Calculated properties

When Zr3Co2IrGa3 (P-62m) is calculated with r2SCAN, the Zr-4d N(E$_{F}$) per eV per Zr atom is 0.62, the Co-3d N(E$_{F}$) per eV per Co atom is 0.59, the Ir-5d N(E$_{F}$) per eV per Ir atom is 0.67, the Ga-4s N(E$_{F}$) per eV per Ga atom is 0.019 and the Ga-4p N(E$_{F}$) per eV per Ga atom is 0.44.
We ran PET-OMat-S (machine-learned potential) on Sc$_{2}$Cu (I4/mmm) and found that its atomic volume is 19.9 Å^3/atom.
When CaGeSe2 (Fd-3m) is calculated with HSE06, the calculated E$_{gap}$ is 2.44 eV.
When SrPt$_{2}$In (Pmma) is calculated with r2SCAN, the number of 5d electrons per platinum atom in filled states is 9.1, the normalized first moment of the occupied Pt 5d projected density of states about E$_{F}$ is -3.00 eV, the number of 5s electrons per indium atom in filled states is 1.4, the normalized first moment of the occupied In 5s projected density of states about E$_{F}$ is -5.54 eV, the number of 5p electrons per indium atom in filled states is 2.3 and the normalized first moment of the occupied In 5p projected density of states about E$_{F}$ is -2.51 eV.
Measurements on unstrained BeO (hexagonal, P63mc) find a refractive index of 1.719 (293 K). Measurements on unstrained BeO (wurtzite, P63mc) find an exciton binding energy of 175 meV. When BeO (P42/mnm) (-2% biaxial strain in the (110) plane) is calculated with G0W0+BSE, the lowest direct exciton binding energy is 0.721 eV and the index of refraction at 589 nm (excitons included) is 1.704.
When LaHfB$_{4}$ (P6/mmm) is calculated with r2SCAN, the number of 5d electrons per lanthanum atom in filled states is 2.2, the normalized first moment of the occupied La 5d projected density of states about E$_{F}$ is -2.59 eV, the number of 4f electrons per lanthanum atom in filled states is 0.2, the normalized first moment of the occupied La 4f projected density of states about E$_{F}$ is -1.50 eV, the number of 5d electrons per hafnium atom in filled states is 2.9 and the normalized first moment of the occupied Hf 5d projected density of states about E$_{F}$ is -3.71 eV.
We ran r2SCAN+rVV10 with HSE06 band edges on tetragonal TiAlN$_{2}$(001) [rock salt (100)]/cubic Mg$_{2}$Ge(110) (remark: this method failed a lab check: a barrier's change between two metals on one substrate) and found that its barrier height Φ$_{Bn}$ is 0.0654 eV and its barrier height Φ$_{Bp}$ is 0.356 eV.
We ran HSE06 on the (100) surface of Hg3Zn2Te5 (Imm2) (6.7 Å film) and found that its γ$_{surf}$ is 0.20 J m-2.
When LaYMg (Cmcm) is calculated with r2SCAN, the number of 5d electrons per lanthanum atom in filled states is 2.8, the normalized first moment of the occupied La 5d projected density of states about E$_{F}$ is -1.04 eV, the number of 4f electrons per lanthanum atom in filled states is 0.1, the normalized first moment of the occupied La 4f projected density of states about E$_{F}$ is -0.54 eV, the number of 4d electrons per yttrium atom in filled states is 2.0 and the normalized first moment of the occupied Y 4d projected density of states about E$_{F}$ is -0.88 eV.
We ran r2SCAN with spin–orbit coupling on hole transport in anhydrite (anhydrous calcium sulfate) (Cmcm) and found that its Seebeck coefficient (1e+18 cm⁻³ doping, 600 K) is 813 μV/K, its Seebeck coefficient (1e+19 cm⁻³ doping, 600 K) is 615 μV/K, its Seebeck coefficient (1e+20 cm⁻³ doping, 600 K) is 418 μV/K and its Seebeck coefficient (1e+21 cm⁻³ doping, 600 K) is 227 μV/K.
We ran r2SCAN+rVV10 on Ga$_{2}$GeBr$_{8}$ (C2/m) and found that its atomic volume is 31.7 Å^3/atom.
We ran HSE06 on ordered AlAs$_{0.5}$P$_{0.5}$ (P$\bar{4}$m2) and found that its net magnetic moment μ is 0.00 μB per atom.
We ran r2SCAN+rVV10 with HSE06 band edges on the rhombohedral Ga$_{2}$O$_{3}$(10$\bar{1}$1)/monoclinic MgWO$_{4}$(010) interface and found that its hole barrier from Ga$_{2}$O$_{3}$ into MgWO$_{4}$ is -0.03 eV and its electron barrier from MgWO$_{4}$ into Ga$_{2}$O$_{3}$ is -0.21 eV.
When WMnCrAl (F$\bar{4}$3m) is calculated with HSE06 (remark: doubtful), the G$_{Hill}$ is 58.77 GPa, the aggregate Young's modulus Y (VRH) is 152.5 GPa, the c$_{11}$ is 157.4 GPa, the c$_{12}$ is 109.5 GPa, the c$_{44}$ is 105.6 GPa and the Poisson's ratio (Voigt–Reuss–Hill average) is 0.297.
We ran r2SCAN shifted to the HSE06 gap on RbCuMgF$_{6}$ (Imma) and found that its optical absorption edge at 1 μm⁻¹ (direct transitions only) is 3.69 eV, its calculated onset–gap separation (E$_{onset}$ − E$_{gap}$) is 0.03 eV, its optical absorption edge at 10 μm⁻¹ (direct transitions only) is 4.03 eV, its 589 nm absorption coefficient due to k-conserving transitions is 0.00 per μm and its ideal solar cell efficiency for a 0.5 μm thick absorber with direct absorption only is 0.5 %.
We ran r2SCAN+DMFT at 600 K with J = 0.57 eV and a fixed double counting on Ti$_{3}$FeAs$_{2}$ (P2$_{1}$/m) (j: 0.57, double counting: fixed, bands: r2scan, kelvin: 600) and found that its percentage of magnetic-ion-derived states at the poorer edge of the DMFT gap E$_{g}$, reported as 0 if E$_{g}$ is zero or set by a wide band is 0.00 %.
We ran r2SCAN on RbK3Cd2H8 (No. 164) and found that its avg. Bader charge (Rb) is 0.80 e, its avg. Bader charge (K) is 0.84 e, its avg. Bader charge (Cd) is 0.48 e and its avg. Bader charge (H) is -0.53 e.
We ran r2SCAN+rVV10 shifted to the HSE06 gap on MnS$_{6}$Br$_{2}$ (C2/m) and found that its refractive index n (λ → ∞) is 2.28, its electronic part of the relative permittivity (ε$_{el}$) is 5.22, its 589 nm refractive index is 2.41, its double refraction at long wavelengths is 0.312, its Δn(589 nm) is 0.371 and its Abbe no. is 13.
When NiCoSnS$_{4}$ (P4$_{1}$22) is calculated with r2SCAN+rVV10, the crystal density is 5.03 g cm⁻³, the energy relative to competing phases is 41 meV/atom, the E$_{coh}$ is 4.17 eV per atom and the density of states at the Fermi level is 0.15 per eV per atom.
We ran r2SCAN+rVV10 on Ta$_{5}$S$_{8}$ (C2/m) and found that its sliding energy barrier is 1.95 meV/Å^2 and its sliding energy barrier (higher value if there are two interlayer gaps) is 1.95 meV/Å^2.
We ran r2SCAN+rVV10 with HSE06 band edges on the phosphorus vacancy in K$_{3}$Na$_{2}$SnP$_{3}$ (Cmce) (16g site at (0.16, 0.22, 0.6)) (remark: further charges may be stable) and found that its number of unpaired electrons per defect of charge +2 is 1, its number of unpaired electrons per defect of charge +1 is 0.00 and its number of unpaired electrons per defect of charge 0 is 1.
We ran r2SCAN+U+rVV10 on K3Na3MnBr8 (R-3m) and found that its hull distance is 28 meV/atom and its crystal density is 3.14 g cm⁻³.
When BiNb$_{6}$Te$_{8}$ (P$\bar{3}$) is calculated with HSE06, the maximum magnitude of the atomic-sphere moment μ(Bi) is 0.43 μ_B.
We ran r2SCAN on CaLaCo$_{2}$ (Amm2) and found that its worst-axis ρ$_{0λ}$ is 70.9 ×10⁻¹⁶ Ω m².